Simulation summary

SnMnSb2O8 in Cmmm, No. 65 / PET-OMat-S (machine-learned potential) (remark: not the ground state) / unit cell volume (24 atoms) 297.2 Å³
WSTe in R3m, No. 160 / MACE-MPA-0+D3(BJ) (machine-learned potential) / unit cell volume (hexagonal axes) 182.9 Å³ / number of atoms in the cell 9 / volume per atom 20.32 Å³
Y7Al in Fm-3m / DFT-r2SCAN / unit cell volume 984.6 Å³ / number of atoms in the cell 32 / volume per atom 30.77 Å³
HfNaRbF6 in F-43m, No. 216 / DFT-r2SCAN / unit cell volume 631.1 Å³ / number of atoms in the cell 36 / volume per atom 17.53 Å³
Si7Ge in Cm, No. 8 / Tersoff (force field) / unit cell volume 325.4 Å³ / number of atoms in the cell 16
Pt2YMg in Fm-3m, No. 225 / DFT (LDA) / unit cell volume (Z = 4) 285.7 Å³
CoYSrO4 in I4mm, No. 107 / PET-OMat-S (machine-learned potential) / unit cell volume 169.9 Å³ / number of formula units Z 2 / volume per atom 12.14 Å³
CuRh in I4_1/amd, No. 141 / SevenNet-l3i5 (machine-learned potential) / unit cell volume (8 atoms) 105.1 Å³ / volume per atom 13.13 Å³